First-principles data

trigonal Hf3NbBi2P2 in P3m1, at the lattice parameters of Hf3ZrBi2P2; hybrid DFT (HSE06); density of states within about 0.2 eV of the Fermi level 0.292 states/eV per atom